DFT results

Mn2Co3Ge [P-3m1] | r²SCAN | cell volume V (Z = 2) 137.8 Å³
Cd4Se3S [P-43m] | r²SCAN | cell volume V (8 atoms) 224.6 Å³
LaPd2H2 [P6/mmm] | r²SCAN | cell volume V 69.90 Å³ | number of atoms in the cell 5
monoclinic HgCd2Se3 [Cc] | r²SCAN+rVV10 | cell volume V (24 atoms) 686.2 Å³
Y2RhPt9 [P4/mmm] | r²SCAN | cell volume V 198.2 Å³ | number of atoms in the cell 12
tetragonal WCo2Zn [P4/mmm] | PET-OMat-S (machine-learned potential) | cell volume V (4 atoms) 50.00 Å³
rhombohedral KErO2 [R-3m] | GGA-PBEsol (remark: doubtful: the cells may be in different spin or electronic states, so their differences needn't come from the stated change) | cell volume V (hexagonal axes) 186.4 Å³ | number of formula units Z 3
monoclinic Cd3HgS4 [Cm] | Stillinger-Weber (force field) | cell volume V 398.6 Å³ | number of atoms in the cell 16
cubic Mg2Co6C [Fm-3m] | GGA-PBEsol | cell volume V (36 atoms) 389.5 Å³
trigonal Ca2YSe3 [P-3m1] | r²SCAN | cell volume V 150.8 Å³ | number of atoms in the cell 6 | volume per atom 25.14 Å³
KGeON [Pca21] | r²SCAN | cell volume V 242.6 Å³ | number of atoms in the cell 16 | volume per atom 15.16 Å³
orthorhombic Fr4AuBr3 [Cmmm] | r²SCAN+rVV10 | cell volume V 789.3 Å³ | number of formula units Z 2